With TASK, we obtain for HfTaSi in I4/mmm a density of states within about 0.2 eV of the Fermi level of 0.355 states/eV per atom.
Calculations on CaMgO₂ in Pmmn with r²SCAN yield a static dielectric constant of 27.0.
Calculations on Ca₂SnS₃ in Immm with r²SCAN yield a distance to the next valence band of 1.98 eV.
Calculations on NaInSe₂ in Fd-3m with r2SCAN+rVV10 yield a magnetic moment of 0.00 μB per atom.
Calculations on Zr₆MoSb₂ in P-62m with r²SCAN yield a volume of 22.0 Å³ per atom.
Calculations on LaMgZn in P-6m2 with r²SCAN yield a field gradient Vzz (La) of 12.7 ×10²¹ V/m², a field gradient's asymmetry (La) of 0.00, a quadrupole coupling size (La) of 63.5 MHz, a highest NQR line (La) of 13.6 MHz, a field gradient Vzz (Mg) of 1.18 ×10²¹ V/m² and a field gradient's asymmetry (Mg) of 0.00.
Calculations on Ba₄GeSi in R-3m with r²SCAN yield a nearest neighbours (Ba–Si) of 3.46 Å and a nearest neighbours (Ba–Ge) of 3.47 Å.
Calculations on rock-salt SrO in Fm-3m (+0.75% uniaxial strain along [001]) with r²SCAN yield a lowest optical phonon at the zone centre (negative if imaginary) of 199.4 cm⁻¹.
Calculations on Zn₂GaTaN₄ in Pmn2₁ with r²SCAN yield a volume of 12.2 Å³ per atom.
Calculations on CrIrTe₄ in C2/m with HSE yield a computed band gap of 0.00 eV.
Calculations on Bi₂Cu(SeO₃)₄ in P2₁/c with r²SCAN yield an electron density of states mass of 5.4 m_e, an effective density of conduction states at 300 K of 3.2e+20 per cm³, a distance to the next conduction band of its spin of 0.04 eV, a distance to the conduction bottom of the other spin of 1.93 eV, a hole mass of 6.7 m_e and a hole density of states mass of 4.7 m_e.
With r²SCAN, we obtain for MgGaAl₃ in P2₁/m a plasma frequency of 6.88 eV, a rms Fermi velocity of 9.79 ×10⁵ m/s, a resistivity times mean free path of 10.7 ×10⁻¹⁶ Ω m², a lowest plasma frequency of 5.82 eV, a highest plasma frequency of 7.67 eV and a resistivity times mean free path along best axis of 8.98 ×10⁻¹⁶ Ω m².
With r²SCAN, we obtain for Ag₂MgNpS₄ in P2/m an electron mass (along b) of 2.6 m_e, an electron mass (at 6° from [10−1]) of 6.7 m_e and an electron mass (at 7° from [101]) of 12 m_e.
With r2SCAN+rVV10, we obtain for AuAsTe in C2/c (temperature: 300) a lattice thermal conductivity in its best direction at 300 K by the Boltzmann equation in r2SCAN of 5.09 W/(m K), a mean lattice thermal conductivity with one isotope of each element at 300 K by the Boltzmann equation in r2SCAN of 3.80 W/(m K), a share of the heat-carrying phonons' scattering that is by four-phonon collisions at 300 K by the Boltzmann equation in r2SCAN of 8.4 %, a free path beyond which half of the heat is carried at 300 K by the Boltzmann equation in r2SCAN of 45.3 nm, a lattice thermal conductivity along a at 300 K by the Boltzmann equation in r2SCAN of 4.60 W/(m K) and a lattice thermal conductivity along b at 300 K by the Boltzmann equation in r2SCAN of 1.95 W/(m K).
With r²SCAN, we obtain for Ca₂Au₄Al₃Sn in P-4m2 an interband ε2 (0.5 eV) of 75, an interband ε2 (0.75 eV) of 58, an interband ε2 (1 eV) of 39, an interband ε2 (1.25 eV) of 25, an interband ε2 (1.5 eV) of 19 and an interband ε2 (2 eV) of 22.
Calculations on conduction-band electrons in Ca₂BN₂H in Pnma with r2SCAN+SOC yield a Seebeck coefficient at 300 K (doping 1e+18 per cm³) of -597 μV/K, a Seebeck coefficient at 300 K (doping 1e+19 per cm³) of -399 μV/K, a Seebeck coefficient at 300 K (doping 1e+20 per cm³) of -208 μV/K and a Seebeck coefficient at 300 K (doping 1e+21 per cm³) of -63 μV/K.
With r²SCAN, we obtain for Ca3Sc2Si3O12 in Ia-3d a highest mode slope of 4.8 cm-1/GPa, a highest mode Gruneisen parameter of 0.70, a least Gruneisen parameter of modes from 50 cm-1 of 0.38 and a bulk modulus of 144 GPa.
Calculations on Rb3NpF6 in P21/c with r²SCAN yield an energy above hull of 47 meV/atom, a cohesive energy of 4.57 eV/atom, a density of 4.57 g/cm³ and a formation energy with spin-orbit coupling of -3.358 eV/atom.
With HSE06+D3, we obtain for In₂SiTe in I-42d a computed least direct gap of 1.27 eV, a density of 5.24 g/cm³ and an energy above competing phases of 121 meV/atom.
With r²SCAN, we obtain for PtBiAs in P2₁3 a mean Bader charge (Pt) of -0.60 e, a mean Bader charge (Bi) of 0.64 e and a mean Bader charge (As) of -0.04 e.
Calculations on Tl₃La₂BiS₆ in C2/m with r2SCAN+rVV10 yield an elastic constant (C44) of 27.3 GPa, an elastic constant (C55) of 27.3 GPa, an elastic constant (C66) of 27.3 GPa, an elastic constant (C15) of -12.3 GPa, an elastic constant (C25) of 12.2 GPa and an elastic constant (C35) of 0.0 GPa.
Calculations on YNi₂Ga₅ in Immm with r²SCAN yield a formation energy of -0.51 eV per atom.
With r²SCAN, we obtain for CsAg2VO4 in I-42m a nearest neighbours (V–O) of 1.73 Å, a nearest neighbours (Ag–O) of 2.37 Å and a nearest neighbours (Cs–O) of 2.95 Å.
Calculations on LiScS2 in R-3m (at 300 K) with r²SCAN yield a median speed (heat carriers along the best direction) of 2.7 km/s and a median lifetime (heat carriers along the best direction) of 4.1 ps.
With r2SCAN+rVV10, we obtain for Fm-3m niobium nitride (100) grown on Cmce Ba₂PdF₆ (100) (remark: this method failed a lab check: work of separation) a work of separation of 1.31 J/m².
Calculations on RuNiCu in Imm2 (+0.8% uniaxial strain along [010]) with r²SCAN yield a longest distance from Cu to its first shell of neighbours of 2.607 Å and a mean transverse strain of -0.315 %.
Calculations on C₁₀H₁₆B₂N₂O₂ in C2/c with r2SCAN+rVV10 yield an electron density of states mass of 6.3 m_e, an effective density of conduction states at 300 K of 4e+20 per cm³, a distance to the next conduction band of 0.12 eV, a hole mass of 7.8 m_e, a hole density of states mass of 7.8 m_e and an effective density of valence states at 300 K of 5.5e+20 per cm³.
With r2SCAN+rVV10, we obtain for CsBeVSe3 in Cmcm a magnetic moment of 0.00 μB per atom.
Calculations on Ca₂Cu₃ in Cmce with r²SCAN yield a magnetic moment of 0.00 μB per atom.
With r²SCAN, we obtain for a (001) slab of MgZnSi₂P₄ in I-4 (terminated by half a plane of P over MgSi, from the bulk band edges) a surface electron affinity of 4.28 eV.
Calculations on K2Ge(IO3)6 in R-3 (at 600 K) with r²SCAN yield a frequency below which heat is carried in 100 nm grains (50%) of 42 cm-1 and a frequency below which heat is carried in 100 nm grains (90%) of 257 cm-1.
With r²SCAN, we obtain for LaAu₂ in I4₁/amd a permittivity at 633 nm (ε1) of -2.7 and a permittivity at 633 nm (ε2) of 14.